First-principles data

calcium rhodium phosphide (CaRh₂P₂) in #139
functional: DFT-r2SCAN
total magnetic moment: 0.00 μB per formula unit

intermetallic LiDyPd₄ in #216
functional: DFT-PBEsol
remark: another spin order may be lower
total magnetic moment: 4.74 μB per formula unit